Calculated properties

When Zr2PdAu3 in P4mm is calculated with MACE-MPA-0 (machine-learned potential), the cell volume (6 atoms) is 112.9 Å³.